DFT results

* Y$_{2}$Sc$_{3}$Al$_{2}$N$_{7}$ (space group R3m, #160): PBEsol volume of the unit cell (hexagonal axes) 472.4 Å³, number of atoms in the cell 42
* KLi$_{2}$As (space group Pmmn, #59): PBEsol volume of the unit cell 182.5 Å³, number of atoms in the cell 8, volume per atom 22.81 Å³
* MgSnGe$_{2}$O$_{4}$ (space group I4mm, #107): rev-vdW-DF2 volume of the unit cell 247.9 Å³, number of atoms in the cell 16
* 4H-SnSe$_{2}$: LDA volume of the unit cell (Z = 2) 147.3 Å³